Task: estimate the vdW-DF3-opt2 result for La2OTe4 (space group No. 38).
Answer: density ρ 6.69 g/cm³, energy above the lowest-energy combination of other phases 67 meV/atom and electronic DOS g(EF) 0.17 per eV per atom

Q: What does AMSET without the carriers' screening of phonons (r²SCAN's bands fitted to HSE06's, with spin-orbit coupling) give for F6InLiZn (space group No. 150)?
A: The AMSET-calculated electron mobility μe at 600 K is 5 cm²/(V s), the AMSET-calculated power factor (PF) at 600 K, maximised over electron concentration is 1.2 μW/(cm K²), the AMSET thermopower at n = 10¹⁹ cm⁻³ and T = 600 K is -285 uV/K, the peak n-type ZT at 600 K with an assumed lattice thermal conductivity is 0.06, the electron mobility μe at 600 K along the second-highest-mobility axis (AMSET) is 5 cm²/(V s) and the Fröhlich scattering rate for electrons in the pristine material at 600 K is 590.6 per ps.

Q: What does r2SCAN meta-GGA give for Au3La2PdSn2 (space group No. 156)?
A: The mean atomic volume is 23.6 Å^3/atom.

Q: What does HSE06 hybrid DFT give for a (0 1 0)-oriented monoclinic double perovskite InNbO6Sr2 surface (film thickness 5.8 Å)?
A: The average distance from each atom to its closest neighbor is 2.020 Å, the slab thickness between the outermost nuclei is 4.840 Å and the shortest interatomic distance d_min is 1.823 Å.

Task: estimate the WC result for CoIr2W (space group No. 38).
Answer: magnetic moment per atom 0.15 μB per atom

Task: estimate the r²SCAN+rVV10 result for As49Sb16S22Se13 glass (remark: a learned potential made the glass; this method failed its lab check; its conductivities tend to be low).
Answer: κAF(300 K) 0.154 W/(m K) and thermal diffusivity α at 300 K 0.108 mm²/s

Task: estimate the r²SCAN+rVV10 result for C6H14Cl2FeNO5 (space group P-1).
Answer: closest H–O contact distance 0.97 Å, closest N–H contact distance 1.05 Å, closest H–C contact distance 1.09 Å, closest C–O contact distance 1.25 Å, closest Fe–O contact distance 2.04 Å and closest Fe–Cl contact distance 2.24 Å

Q: What does r²SCAN+rVV10 give for Se3Sr (space group No. 113)?
A: The electron effective mass in the ab plane is 0.53 m_0 and the me* along c is 3.3 m_0.

Task: estimate the r²SCAN+U result for MgV5O10 (space group P1).
Answer: formation enthalpy -2.52 eV atom⁻¹

Q: What does r²SCAN+rVV10 give for PtSn(10-11)/hexagonal BN(0001)?
A: The minimum interfacial distance is 2.52 Å and the interface dipole is 1.03 eV.

Task: estimate the r²SCAN+rVV10 result for Rb2Li2TeSe (space group P4mm).
Answer: energy separation between the two highest valence bands 0.00 eV

Task: estimate the r²SCAN+rVV10 result for amorphous Si72P28 oxide (remark: a learned potential made the glass).
Answer: isochoric specific heat capacity from harmonic phonons at 500 K 0.963 J/(g K) and isochoric specific heat capacity from harmonic phonons at 600 K 1.03 J/(g K)

Q: What does r2SCAN meta-GGA give for CuInPd2 (space group No. 139)?
A: The electronic density of states at the Fermi level N(EF) is 0.24 per eV per atom.

Q: What does DFT (PBEsol) give for Ag substituting for Sn in I5KSn2 (space group No. 69) (1 in every 8 substituted)?
A: The substitution energy E_sub is 1.69 eV.

Q: What does r²SCAN+SOC give for mobile electrons in CuInS2SeZr (space group No. 63) (remark: The undoped crystal's own electrons and holes change the coefficient by 10 μV/K or more up to 10¹⁸ per cm³ at 600 K and up to 10¹⁹ at 900 K, and the second set's often at heavier doping and lower temperature too. Those values hang on the gap, and on giving electrons and holes the same relaxation time. r2SCAN usually makes a gap too narrow)?
A: The Seebeck coefficient at 300 K and a carrier concentration of 1e+18 cm⁻³ is -595 uV/K, the Seebeck coefficient at 300 K and a carrier concentration of 1e+19 cm⁻³ is -399 uV/K, the Seebeck coefficient at 300 K and a carrier concentration of 1e+20 cm⁻³ is -214 uV/K and the Seebeck coefficient at 300 K and a carrier concentration of 1e+21 cm⁻³ is -67 uV/K.

Task: estimate the r²SCAN with HSE06 band edges result for La substituting for Sr in H3NO6Sr2 (space group No. 189) (remark: further charges may be stable).
Answer: N_unpaired (q = +1) 0.00 and N_unpaired (q = 0) 1